[r²SCAN+rVV10] rhombohedral CdAlAsSe (space group No. 160): entropy of lattice vibrations at 50 K = 20.8 J/(mol K), entropy of lattice vibrations at 100 K = 52.4 J/(mol K), entropy of lattice vibrations at 200 K = 103.2 J/(mol K), entropy of lattice vibrations at 298 K = 138.4 J/(mol K), entropy of lattice vibrations at 600 K = 205.2 J/(mol K), entropy of lattice vibrations at 1000 K = 255.6 J/(mol K)
[DFT (r2SCAN)] hexagonal MgFe6Ge6 (space group No. 191): entropy of lattice vibrations at 50 K = 23 J/(mol K), entropy of lattice vibrations at 100 K = 108 J/(mol K), entropy of lattice vibrations at 200 K = 270 J/(mol K), entropy of lattice vibrations at 298 K = 386 J/(mol K), entropy of lattice vibrations at 600 K = 604 J/(mol K), entropy of lattice vibrations at 1000 K = 768 J/(mol K)